DFT results

We ran MACE-MPA-0 (machine-learned potential) on Ti4CoRh (space group P4/mmm) and found that its wavenumber of the lowest-lying optical phonon at the Brillouin zone centre (negative if imaginary) is 94.45 cm^-1.
We ran r2SCAN on In3Al2P2As3 (space group #160) (on the lattice of In3Ga2P2As3) and found that its wavenumber of the lowest-lying optical phonon at the Brillouin zone centre (negative if imaginary) is 37.29 cm^-1.
When plumbous oxide (PbO) (space group #87) (+3.6% shear strain between [100] and [001]) is calculated with rVV10, the wavenumber of the lowest-lying optical phonon at the Brillouin zone centre (negative if imaginary) is 26.52 cm^-1.
When CdSiN2 (space group #122) is calculated with SOGGA, the wavenumber of the lowest-lying optical phonon at the Brillouin zone centre (negative if imaginary) is 124.6 cm^-1, the ε∞ (isotropic average) is 5.846, the n_avg (long-wavelength limit, mean over directions) is 2.418 and the birefringence (ne − no) is -0.067.
We ran PBEsol on BaSrSeTe (space group #160) and found that its wavenumber of the lowest-lying optical phonon at the Brillouin zone centre (negative if imaginary) is 80.34 cm^-1.
We ran PBEsol on Rb2NbSeCl5 (space group #107) (at 6 GPa) and found that its wavenumber of the lowest-lying optical phonon at the Brillouin zone centre (negative if imaginary) is 49.92 cm^-1.
We ran optB88-vdW on zircon-type ScVO4 (space group I41/amd) and found that its wavenumber of the lowest-lying optical phonon at the Brillouin zone centre (negative if imaginary) is 79.52 cm^-1.
When Au2AsPSe8 (space group #1) is calculated with rVV10, the wavenumber of the lowest-lying optical phonon at the Brillouin zone centre (negative if imaginary) is 34.98 cm^-1.
When CsAgAu2Se2 (space group #12) is calculated with r2SCAN, the wavenumber of the lowest-lying optical phonon at the Brillouin zone centre (negative if imaginary) is 39.31 cm^-1, the ε∞ (isotropic average) is 5.142 and the n_avg (long-wavelength limit, mean over directions) is 2.268.
When CsZnTlF4 (space group #107) is calculated with PBEsol, the wavenumber of the lowest-lying optical phonon at the Brillouin zone centre (negative if imaginary) is 32.50 cm^-1, the ε∞ (isotropic average) is 2.968, the n_avg (long-wavelength limit, mean over directions) is 1.723 and the birefringence (ne − no) is -0.045.
We ran PBEsol on LaGa4Al (space group Cmcm) and found that its wavenumber of the lowest-lying optical phonon at the Brillouin zone centre (negative if imaginary) is 33.94 cm^-1.
We ran PBEsol on YGaCO (space group #166) (-4.5% uniaxial strain along [1-100]) and found that its wavenumber of the lowest-lying optical phonon at the Brillouin zone centre (negative if imaginary) is 85.85 cm^-1, its ε∞ (isotropic average) is 8.343 and its n_avg (long-wavelength limit, mean over directions) is 2.888.
We ran r²SCAN+D3(BJ) on BaPtSeO6 (space group P312) (on the lattice of BaPtTeO6) and found that its wavenumber of the lowest-lying optical phonon at the Brillouin zone centre (negative if imaginary) is 82.11 cm^-1, its ε∞ (isotropic average) is 4.442, its n_avg (long-wavelength limit, mean over directions) is 2.108 and its birefringence (ne − no) is -0.476.
We ran PET-OMat-S (machine-learned potential) on SrCu2P (space group #119) and found that its wavenumber of the lowest-lying optical phonon at the Brillouin zone centre (negative if imaginary) is 106.8 cm^-1.
We ran PET-MAD-S 1.6 (machine-learned potential) on ZnCdSn2P2As2 (space group #5) (+3% uniaxial strain along [001]) and found that its wavenumber of the lowest-lying optical phonon at the Brillouin zone centre (negative if imaginary) is 65.17 cm^-1.
We ran PBEsol on InAl4PAs4 (space group #160) (-0.75% uniaxial strain along [0001]) and found that its wavenumber of the lowest-lying optical phonon at the Brillouin zone centre (negative if imaginary) is 39.25 cm^-1.
When Hg4ZnSe2Te3 (space group #44) (+3% shear strain between [001] and [010]) is calculated with PET-OMAD-S (machine-learned potential), the wavenumber of the lowest-lying optical phonon at the Brillouin zone centre (negative if imaginary) is 10.87 cm^-1.
When CdAt2 (space group #166) is calculated with optB88-vdW, the wavenumber of the lowest-lying optical phonon at the Brillouin zone centre (negative if imaginary) is 36.56 cm^-1.
We ran r²SCAN+D3(BJ) on Y2OS2 (space group #36) and found that its wavenumber of the lowest-lying optical phonon at the Brillouin zone centre (negative if imaginary) is 107.8 cm^-1.
When γ-ZrH (space group P42/mmc) (+1.6% biaxial strain in the (001) plane, other dimensions held) is calculated with r2SCAN, the wavenumber of the lowest-lying optical phonon at the Brillouin zone centre (negative if imaginary) is 145.8 cm^-1.
When A15 trichromium silicide (-2.4% biaxial strain in the (110) plane) is calculated with PBEsol, the wavenumber of the lowest-lying optical phonon at the Brillouin zone centre (negative if imaginary) is 221.0 cm^-1.
When Ni3Si2 (space group #166) is calculated with PBEsol, the wavenumber of the lowest-lying optical phonon at the Brillouin zone centre (negative if imaginary) is 72.77 cm^-1.
When Ag3Al5 (space group #99) is calculated with PET-OMat-S (machine-learned potential), the wavenumber of the lowest-lying optical phonon at the Brillouin zone centre (negative if imaginary) is 39.52 cm^-1.
When Ge2N2O (space group #36) (-1% uniaxial strain along [010]) is calculated with r2SCAN, the wavenumber of the lowest-lying optical phonon at the Brillouin zone centre (negative if imaginary) is 143.6 cm^-1, the ε∞ (isotropic average) is 3.842 and the n_avg (long-wavelength limit, mean over directions) is 1.960. In experiments on Ge2N2O (phase not stated), the refractive index is 1.8 (film, GeO2 layer nitrided by long ammonia anneal).